Within DFT (r2SCAN), MgCu5Al2 (I41/amd) is found to have a main component Vzz of the EFG tensor at Mg of 0.05 ×10²¹ V/m², a ηQ(Mg) of 0.00, a Mg NQCC (absolute value) of 0.254 MHz, a max. NQR freq. (Mg) of 0.076 MHz, a main component Vzz of the EFG tensor at Al of -0.28 ×10²¹ V/m² and a ηQ(Al) of 0.75.
Ba2AgGaN (P21/m) was studied in r²SCAN+rVV10, where its main component Vzz of the EFG tensor at Ag equals 13.1 ×10²¹ V/m², its ηQ(Ag) equals 0.22, its main component Vzz of the EFG tensor at Ga equals -17.1 ×10²¹ V/m², its ηQ(Ga) equals 0.37, its Ga NQCC (absolute value) equals 70.9 MHz and its max. NQR freq. (Ga) equals 36.3 MHz.
Within r²SCAN+U, cubic Fr2LiPuI6 (#225) is found to have a main component Vzz of the EFG tensor at Fr of -0.124 ×10²¹ V/m², a ηQ(Fr) of 0.00, a main component Vzz of the EFG tensor at Li of -0.012 ×10²¹ V/m², a ηQ(Li) of 0.00, a Li NQCC (absolute value) of 0.012 MHz and a max. NQR freq. (Li) of 0.006 MHz.
Within DFT (r2SCAN), tetragonal YHfSi (#129) is found to have a main component Vzz of the EFG tensor at Y of -5.13 ×10²¹ V/m², a ηQ(Y) of 0.00, a main component Vzz of the EFG tensor at Si of 0.05 ×10²¹ V/m² and a ηQ(Si) of 0.00.
Within DFT (r2SCAN), Sc6PdSb2 (P-62m) is found to have a main component Vzz of the EFG tensor at Pd of 11.9 ×10²¹ V/m², a ηQ(Pd) of 0.00, a Pd NQCC (absolute value) of 189 MHz, a max. NQR freq. (Pd) of 56.8 MHz, a main component Vzz of the EFG tensor at Sb of -1.05 ×10²¹ V/m² and a ηQ(Sb) of 0.00.
Within r²SCAN+rVV10, Sr4AsBr5 (C2/m) is found to have a main component Vzz of the EFG tensor at As of 1.59 ×10²¹ V/m², a ηQ(As) of 0.22, an As NQCC (absolute value) of 12.0 MHz and a max. NQR freq. (As) of 6.03 MHz.
Within DFT (r2SCAN), orthorhombic Au4Ga3Sn (#25) is found to have a main component Vzz of the EFG tensor at Sn of -6.65 ×10²¹ V/m² and a ηQ(Sn) of 0.31.
Within DFT (r2SCAN), trigonal Nb3Fe5Co3Al (#156) is found to have a main component Vzz of the EFG tensor at Co of -2.37 ×10²¹ V/m², a ηQ(Co) of 0.16, a Co NQCC (absolute value) of 24.1 MHz, a max. NQR freq. (Co) of 5.15 MHz, a main component Vzz of the EFG tensor at Al of -0.18 ×10²¹ V/m² and a ηQ(Al) of 0.00.
Within DFT (r2SCAN), orthorhombic ordered Ta0.5Nb0.5B (#38) is found to have a main component Vzz of the EFG tensor at Ta of 5.92 ×10²¹ V/m², a ηQ(Ta) of 0.09, a Ta NQCC (absolute value) of 454 MHz, a max. NQR freq. (Ta) of 97.2 MHz, a main component Vzz of the EFG tensor at Nb of 2.59 ×10²¹ V/m² and a ηQ(Nb) of 0.10.
orthorhombic Y3RhPt2Zn2In (#38) was studied in DFT (r2SCAN), where its main component Vzz of the EFG tensor at In equals -3.01 ×10²¹ V/m², its ηQ(In) equals 0.32, its In NQCC (absolute value) equals 56.1 MHz and its max. NQR freq. (In) equals 9.28 MHz.
Ni4Rh5 (I4/mmm) was studied in DFT (r2SCAN), where its main component Vzz of the EFG tensor at Ni equals -0.78 ×10²¹ V/m², its ηQ(Ni) equals 0.87, its Ni NQCC (absolute value) equals 3.05 MHz and its max. NQR freq. (Ni) equals 1.71 MHz.
Within DFT (r2SCAN), AgCu3Se2 (C2/m) is found to have a main component Vzz of the EFG tensor at Ag of 3.84 ×10²¹ V/m² and a ηQ(Ag) of 0.61.